Crystal  Symmetry  Case  Method  Result
BAs doped to 10^19 cm⁻³ with beryllium and grown at 880 °C with the anion chemical potential a fraction 1 of the way from the anion-poor to the anion-rich limit  -  -  VASP (PBEsol with hybrid band edges)  decimal logarithm of the hole number density per cubic centimetre 19.00; log₁₀(solubility/cm⁻³) 19.17; supersaturation in energy terms -0.0796 eV
SiTe3Y  R-3, no. 148  -  optB86b-vdW  V/N 32.6 Å³/atom
In6O12W  R-3, no. 148  temperature: 300  Boltzmann equation in PET-MAD, on a structure that the potential relaxed and DFT didn't  MLIP-BTE fraction of phonon thermal conductivity arising from intermode tunneling at 300 K 23 %; relative contribution of four-phonon processes to the scattering of heat-carrying modes at 300 K, from the Boltzmann transport equation with a machine-learned potential 6 %; phonon MFP at 50% of cumulative κ_L at 300 K from the Boltzmann transport equation with an MLIP 16.9 nm
Al2AsSb  P-4m2  -1.2% uniaxial strain along [001]  GW (G0W0@PBE)  calculated min. direct gap 1.290 eV
NiCuGa  P3m1  -  r²SCAN  Debye temperature from elastic constants 331.8 K
GeN4Si2  Pm, no. 6  substitutional S on the N site (SN) (site 4 of 8), 1 in 16  PBE  ΔE_sub 4.37 eV
Au2Cs2Se3  C2/c, no. 15  -  PBE  E_f -0.70 eV atom⁻¹
Ca3Pt2Sn3  P-62m, no. 189  -  r²SCAN  E_f -0.79 eV atom⁻¹